Calculations on As5Te7I (space group Cm) with r2SCAN+rVV10 yield a shear modulus of 16.1 GPa, a Young's modulus of 39.0 GPa, a Poisson ratio of 0.21, a density of 5.86 g/cm³, a hydrostatic bulk modulus of 19.8 GPa and a universal anisotropy index of 1.6.
Calculations on Ga3GeTe2 (space group R3m) with r2SCAN+rVV10 yield a shear modulus of 16 GPa and a Young's modulus of 42 GPa.
Calculations on Ga₄ZnCo₃ (space group Pmmm, orthorhombic) with r²SCAN yield a shear modulus of 52 GPa and a Young's modulus of 140 GPa.
With r²SCAN, we obtain for SnAlSc₄N₂ (space group P-6m2, hexagonal) a shear modulus of 82.6 GPa, a Young's modulus of 200 GPa, a Poisson ratio of 0.21, a density of 4.44 g/cm³, a hydrostatic bulk modulus of 115 GPa and a universal anisotropy index of 0.01.
With r²SCAN, we obtain for ScRhIrSi2 (space group I-4m2) a shear modulus of 95.2 GPa, a Young's modulus of 244 GPa, a Poisson ratio of 0.28, a density of 8.49 g/cm³, a hydrostatic bulk modulus of 188 GPa and a universal anisotropy index of 0.30.
With r²SCAN, we obtain for TiCu2Ga3 (space group Cmmm) a shear modulus of 63.9 GPa, a Young's modulus of 164 GPa, a Poisson ratio of 0.28, a density of 7.59 g/cm³, a hydrostatic bulk modulus of 125 GPa and a universal anisotropy index of 0.13.
Calculations on Hf2Cr3Ir (space group P63/mmc) with r²SCAN yield a shear modulus of 81.2 GPa, a Young's modulus of 204 GPa, a Poisson ratio of 0.26, a density of 12.4 g/cm³, a hydrostatic bulk modulus of 139 GPa and a universal anisotropy index of 0.16.
Calculations on C₁₄H₁₈O₆ (space group P-1, triclinic) with r2SCAN+rVV10 yield a shear modulus of 8.8 GPa, a Young's modulus of 23.0 GPa, a Poisson ratio of 0.31, a density of 1.50 g/cm³, a hydrostatic bulk modulus of 14.3 GPa and a universal anisotropy index of 6.8.